DFT results

K₂GeSe₃ (P1̄) by r2SCAN+rVV10 => m_e* at 7° from c 0.68 m₀, effective mass of electrons at an angle of 19° to [111̄] 1.7 m₀, effective mass of electrons at an angle of 16° to [11̄0] 3.5 m₀
HfCrCuS₄ (Cm) by r2SCAN => m_e* along b 0.33 m₀, effective mass of electrons at an angle of 15° to [101̄] 0.86 m₀, effective mass of electrons at an angle of 24° to [101] 5.2 m₀
Ag₂F₃ (C2/c) by r2SCAN => m_e* (11° from a*) 1.1 m₀, m_e* along b 4.0 m₀, m_e* at 11° from c 7.7 m₀
GaCu₃BaS₄ (P3₂21) by r2SCAN => ab-plane effective electron mass 0.20 m₀, c-axis electron effective mass 0.21 m₀
Hg3Nb2(SO4)F10 (Fdd2) by r2SCAN+rVV10 => m_e*[100] 2.8 m₀, m_e* along b 3.0 m₀, c-axis electron effective mass 14 m₀
langasite-type TaFe₃Sr₃Si₂O₁₄ by r2SCAN+U => ab-plane effective electron mass 13 m₀, c-axis electron effective mass 14 m₀
Rb3Bi(PO4)2 (P-3m1) by r2SCAN => ab-plane effective electron mass 0.47 m₀, c-axis electron effective mass 1.5 m₀
Be₂CdK₂S₄ (C2/m) by r2SCAN => m_e* along b 0.64 m₀, m_e* at 13° from c 3.1 m₀, m_e* (13° from a*) 7.5 m₀
PuRb₂Si₃O₉ (P6₃/m) by r2SCAN => c-axis electron effective mass 5.2 m₀
C21H19P (P1) by r2SCAN+rVV10 => m_e* at 7° from c 1.2 m₀, m_e* (12° from a*) 4.8 m₀, m_e* at 4° from the (010) plane normal 46 m₀
KEu(SO4)2·H2O (P21/c) by r2SCAN => m_e*[100] 35 m₀
C30H20Cd3N14S12 (P-1) by r2SCAN+rVV10 => effective mass of electrons at an angle of 13° to [111̄] 22 m₀
Al₄CaSe₇ (Pmn2₁) by r2SCAN+rVV10 => m_e*[100] 0.25 m₀, c-axis electron effective mass 0.72 m₀, m_e* along b 1.3 m₀
ScCaF₅ (C2/c) by r2SCAN => c-axis electron effective mass 4.9 m₀
WSF4 (Pca21) by r2SCAN+U+rVV10 => m_e*[100] 12 m₀, c-axis electron effective mass 14 m₀, m_e* along b 18 m₀
CdAgAsO₄ (Fdd2) by r2SCAN => m_e* along b 0.27 m₀, m_e*[100] 0.32 m₀, c-axis electron effective mass 0.33 m₀
MnTlGe₂Br₈ (P1̄) by r2SCAN+U+rVV10 => conduction-band effective mass at 3° from the a axis 2.5 m₀, effective mass of electrons at an angle of 15° to [011] 10 m₀, effective mass of electrons at an angle of 15° to [011̄] 21 m₀
C₁₄H₈O₂ (P2₁/c) by r2SCAN+rVV10 => m_e* along b 3.1 m₀, effective electron mass along a* 14 m₀, c-axis electron effective mass 46 m₀
AlYTe₃ (Ama2) by r2SCAN+rVV10 => m_e*[100] 0.20 m₀, c-axis electron effective mass 0.96 m₀, m_e* along b 28 m₀
AlNa₅S₄ (P2₁/m) by r2SCAN => m_e* along b 0.31 m₀, m_e* at 10° from c 0.32 m₀, m_e* (10° from a*) 0.36 m₀
Mn₂PbI₆ (C2/m) by r2SCAN+U+rVV10 => m_e* at 2° from c 0.44 m₀, m_e* along b 0.92 m₀, m_e* (2° from a*) 7.0 m₀
AmSbO₄ (P2₁/c) by r2SCAN => m_e* along b 3.3 m₀, effective mass of electrons at an angle of 5° to [101] 3.8 m₀, effective mass of electrons at an angle of 4° to [101̄] 7.2 m₀
YBO2Se (Cmc21) by r2SCAN => m_e*[100] 0.90 m₀, c-axis electron effective mass 1.5 m₀, m_e* along b 1.6 m₀
C₁₂H₁₆CdN₂O₁₀ (P1̄) by r2SCAN+rVV10 => effective electron mass along a direction 16° from [010] 3.8 m₀, effective mass of electrons at an angle of 21° to [11̄1] 8.1 m₀, effective mass of electrons at an angle of 18° to [101̄] 20 m₀